First-principles data

## Al-Si-Hf-Sr-O glass (cation ratio Al:Si:Hf:Sr = 65:13:12:10)
r2SCAN+rVV10 results
remark: a learned potential made the glass
harmonic heat capacity at 500 K: 0.703 kJ/(kg K)
harmonic heat capacity at 600 K: 0.738 kJ/(kg K)

## wurtzite BeS
DFT-r2SCAN results
remark: signs depend on the cell's orientation
r33^el: -0.61 pm/V
r13^el: 0.19 pm/V
r51^el: 0.18 pm/V

## GeAtBr (space group P3m1)
r2SCAN+rVV10 results
NN Ge–Br separation: 2.86 Å
NN Ge–At separation: 3.04 Å

## HfNbCu2Sn4 (space group P4mm)
DFT-r2SCAN results
remark: metallic, and in good metals electrons carry most of the heat
bulk-to-shear modulus ratio: 2.16
longitudinal elastic wave velocity (v_l): 4.39 km s⁻¹
S-wave velocity V_S: 2.35 km s⁻¹
v_m: 2.62 km s⁻¹
T_Debye: 292 K
minimal lattice thermal conductivity (k_min): 0.71 W m⁻¹ K⁻¹

## LiGe2SbTe4 (space group R3m), temperature: 600, bands: hse06, carriers: holes, doping: 19
strained cells' stresses (r2SCAN+rVV10) results
P-wave modulus M as provided to AMSET: 66 GPa

## Cs3BiTe3 (space group P213)
r2SCAN+rVV10 results
bulk modulus B_0: 9 GPa

## Ag2Au3Zn2 (space group Immm)
DFT-r2SCAN results
unscreened intraband plasma energy: 7.25 eV
minimum unscreened ħω_p over polarizations: 6.30 eV
−Re(ε)/Im(ε) at a wavelength of 633 nm: 1.3
solar-weighted absorptance of an optically thick sample: 24 %
T_vis of a 10 nm film: 32 %
energy width ΔE of the hyperbolic window: 0.00 eV

## C13H11NS2 (space group P-1)
r2SCAN+rVV10 results
3p orbital population per S atom (occupied states): 3.9
centroid of the occupied S 3p PDOS (E_VBM = 0): -2.81 eV

## LaSb3 (space group Pm-3m)
r2SCAN+rVV10 results
wavelength of the reflectance dip: 450 nm
reflectivity at the dip: 61 %

## Na3VSi4O11·H2O (space group P-1)
r2SCAN+U shifted to the HSE06 gap results
n(0): 1.56
ε_inf: 2.44
RI at 589 nm: 1.58
long-wavelength birefringence: 0.028
refractive-index anisotropy at 589 nm: 0.030
Abbe coefficient: 58

## Sr6RhIr (space group C2/m)
r2SCAN+rVV10 results
C_abs/V of a small sphere in water (400–700 nm): 34 μm²/μm³
C_abs/V of a small sphere in water (700–1350 nm): 9.4 μm²/μm³

## Ta3Nb (space group P4/mmm)
r2SCAN+rVV10 results
shear modulus: 60 GPa
tensile modulus: 163 GPa

## RhPd4In5 (space group P4/mmm)
DFT-r2SCAN results
ε_2^inter(3 eV): 8.8
ε_2^inter(5 eV): 7.5

## SrFeCoGe2 (space group I-4m2)
r2SCAN+SOC results
orbital magnetic moment of iron with spins along [1 −1 0]: 0.070 μ_B
orbital magnetic moment of cobalt with spins along [1 −1 0]: 0.067 μ_B
orbital moment per Co atom (M ∥ c): 0.078 μ_B

## Ag2AlTe3 (space group Cc)
r2SCAN+rVV10 results
intraband plasma frequency: 2.26 eV
√⟨v_F²⟩: 3.39 ×10⁵ m/s
ρλ: 34.9 ×10⁻¹⁶ Ω m²
minimum unscreened plasma frequency: 1.95 eV
max. plasma freq.: 2.63 eV
ρλ along the most favorable axis: 25.0 ×10⁻¹⁶ Ω m²

## Sr2ZrPd3As4 (space group P-4m2)
DFT-r2SCAN results
C_abs/V of a small sphere in water (400–700 nm): 16 μm²/μm³
C_abs/V of a small sphere in water (700–1350 nm): 9.5 μm²/μm³

## Mg3Te2Cl2 (space group I213)
PBEsol+D3 results
lowest optical phonon frequency at Γ (imaginary shown as negative): 54.21 cm-1

## Ti2SnO6 (space group Pbcn)
DFT-HSE06 results
volume per atom: 10.7 Å³ per atom

## Tl3CoCl6 (space group Cmc21)
r2SCAN+U+rVV10 results
magnetization M: 0.40 μB/atom

## Y3VPt12 (space group P4/mmm)
DFT-r2SCAN results
net magnetization: 0.038 T
spin polarization of the density of states at the Fermi level: 17 %

## SiHCl3 (space group P63), at 2 GPa
HSE06+BSE results
lowest direct exciton binding energy: 1.867 eV
energy of the first bright exciton: 5.834 eV
refractive index at 589 nm including excitonic effects: 1.784

## CsPuBr5 (space group P-1)
r2SCAN+rVV10 shifted to the HSE06 gap results
principal refractive index at 589 nm (41° from a): 2.11
index of refraction at 589 nm for light polarized 41° from the c-axis: 2.14
n (λ = 589 nm, E at 6° to b): 2.32

## CsRbZn2SbP (space group P-3m1)
DFT-HSE06 results
computed band gap: 0.43 eV

## AuIn8Sn2 (space group C2/m)
DFT-r2SCAN results
energy width ΔE of the hyperbolic window: 0.00 eV
average interband ε₂ between 800 and 2500 nm: 82